Simulation summary

Formula	Symmetry	Case	Method	Result
monoclinic InGa2SnS6	C2/c	-	r2SCAN	electronic density of states at the Fermi level N(E_F) 0.22 per eV per atom
monoclinic Na2CdGe2S6	Cc	-	r2SCAN shifted to the HSE06 gap	photon energy hν at the 1 per micron onset of direct absorption 3.57 eV; calculated excess of the optical onset over the energy gap 0.14 eV; photon energy hν at the 10 per micron onset of direct absorption 4.01 eV; direct optical absorption coefficient α at λ = 589 nm 0.00 per μm; limiting efficiency of a 0.5-micrometre-thick solar cell based on the direct absorption spectrum 1.0 %
AlN	-	O–Si defect pair (O_N–Si_Al)	r2SCAN	metastable (+/2+) defect level above the top of the valence band 3.36 eV; metastable (0/+) defect level above the top of the valence band 3.17 eV
CsSb4F13	I-4	-	r2SCAN shifted to the HSE06 gap	photon energy hν at the 1 per micron onset of direct absorption 6.31 eV; calculated excess of the optical onset over the energy gap 0.27 eV; photon energy hν at the 10 per micron onset of direct absorption 6.52 eV; direct optical absorption coefficient α at λ = 589 nm 0.00 per μm; limiting efficiency of a 0.5-micrometre-thick solar cell based on the direct absorption spectrum 0.0 %
tetragonal Ca2Sc2Sb2O	I4/mmm	-	r2SCAN	E_f -1.74 eV per atom
K5HBr4	I4/mmm	-	r2SCAN+rVV10	average Bader volume of K 22.9 Å^3; average Bader volume of H 30.9 Å^3; average Bader volume of Br 47.0 Å^3
V5Ga2C3	R-3m	-	r2SCAN	shear modulus 143 GPa; E-modulus 348 GPa
rhombohedral Ba2AgO2F	R-3m	-	r2SCAN	root-mean-square displacement of Ag along one axis at 298 K 0.148 Å; root-mean-square displacement of Ba along one axis at 298 K 0.126 Å; root-mean-square displacement of O along one axis at 298 K 0.136 Å; root-mean-square displacement of F along one axis at 298 K 0.165 Å
orthorhombic BiSbSe3	Pnma	-	r2SCAN+rVV10	compression modulus 30 GPa
tetragonal La7Bi2SbN2	I4/mmm	-	r2SCAN+rVV10	electronic density of states at the Fermi level N(E_F) 0.80 per eV per atom
hexagonal Ti6CoBi2	P-62m	-	r2SCAN	slope of ln(magnetic moment) vs. ln(volume) 4.27; B 105 GPa
Mg(0001) on Sr-ended SrHfO3(010) (orthorhombic perovskite structure)	-	-	r2SCAN+rVV10 with HSE06 band edges	Φ_Bn 1.64 eV
cubic ordered Cd0.25Zn0.75Te	P-43m	Cd vacancy defect (Vac_Cd)	HSE06	(0/2+) defect level above the top of the valence band 0.02 eV; (0/2+) defect level below the bottom of the conduction band 2.02 eV; (-/0) defect level above the top of the valence band 0.45 eV; (-/0) defect level below the bottom of the conduction band 1.59 eV; (2-/-) defect level above the top of the valence band 0.48 eV; (2-/-) defect level below the bottom of the conduction band 1.56 eV
tetragonal Cr8Al	I4/mmm	+0.5% uniaxial strain parallel to [001]	BEEF-vdW	density of electronic states g(E) within roughly 0.2 eV on either side of the Fermi level 0.749 states/eV per atom
monoclinic BaBiAlSe4	P21/m	-	r2SCAN+rVV10	m_e* (DOS) 1.9 m₀; conduction-band effective DOS at 300 K 6.6e+19 per cm³; energy separation to the next conduction band 0.13 eV; effective hole mass 0.89 m₀; DOS effective mass m*_DOS (holes) 1.9 m₀; valence band effective density of states N_v at 300 K 6.4e+19 per cm³
monoclinic Ba2MoO3F4	Cc	-	r2SCAN	optical permittivity ε_opt 3.10; ionic dielectric constant 11.3; refractive index 1.76; birefringence δ 0.181; optical reflectivity at photon energies below E_g 0.076; electronic polarizability α_e 15.4 Å³ per formula unit